Crystal	Symmetry	Theory	Result
Rh4W	I4/mmm, tetragonal	DFT-r2SCAN	volume of the conventional unit cell (Z = 2) 141.6 Å³
CdHg2S2Se	Cmc21, orthorhombic	DFT-HSE06	volume of the conventional unit cell (24 atoms) 649.0 Å³
KHg2F8	P-1	DFT-r2SCAN	volume of the conventional unit cell 165.8 Å³; number of formula units Z 1; volume per atom 15.07 Å³
Al8Au4Y	I4/mmm, tetragonal	PET-OMat-S (machine-learned potential)	volume of the conventional unit cell (26 atoms) 464.6 Å³
magnesium sesquicarbide	Pnnm, orthorhombic	r2SCAN+rVV10	volume of the conventional unit cell 124.5 Å³; number of formula units Z 2
yttrium oxyiodide	R-3m, rhombohedral	r2SCAN+D3(BJ)	volume of the conventional unit cell (hexagonal axes) 422.4 Å³; number of formula units Z 6
PbSe3Sn	R3m, rhombohedral	r2SCAN+rVV10	volume of the conventional unit cell (hexagonal axes) 411.8 Å³; number of formula units Z 3
Cl4HgZn	P-42c, tetragonal	HSE06+D3	volume of the conventional unit cell 314.6 Å³; number of atoms in the cell 12
CoGa2NiY	I-4m2, tetragonal	DFT-r2SCAN	volume of the conventional unit cell 162.2 Å³; number of formula units Z 2
hexagonal zinc telluride	P63mc, hexagonal	DFT-PBEsol	volume of the conventional unit cell 111.3 Å³; number of formula units Z 2; volume per atom 27.81 Å³
La10Se19	P42/n	r2SCAN+rVV10	volume of the conventional unit cell 1532 Å³; number of formula units Z 2
KScSe2	R-3m	DFT-PBE	volume of the conventional unit cell (hexagonal axes, Z = 3) 318.5 Å³
I5La3Si	P-1, triclinic	DFT-PBEsol	volume of the conventional unit cell (18 atoms) 712.4 Å³
BiSY	P4/nmm, tetragonal	PET-OMAD-S (machine-learned potential)	volume of the conventional unit cell (Z = 2) 148.4 Å³
CMoNTa	Pmm2, orthorhombic	r2SCAN+SOC	volume of the conventional unit cell (Z = 1) 42.32 Å³; volume per atom 10.58 Å³
AgTi4	I4/mmm, tetragonal	DFT-HSE06	volume of the conventional unit cell 172.5 Å³; number of formula units Z 2